Calculated properties

Compound, Symmetry, Theory, Linear thermal expansion coefficient αa at 300 K [ppm/K], Axial thermal expansivity (1/b)(db/dT) at 300 K [ppm/K], Axial thermal expansivity αc at 300 K [ppm/K]
orthorhombic Sc2SeS2, Immm, r2SCAN, 10.1, 6.5, 12.3